Calculated properties

crystal  symmetry  method  cell volume V [Å³]  number of formula units Z
CaGa₂Se₂Te₂  Cccm  HSE06  807.2  4